crystal; space group; method; volume of the unit cell (8 atoms) [Å³]; volume per atom [Å³]
Ga4N2AsSb; Pmm2; DFT (PBEsol); 144.2; 18.03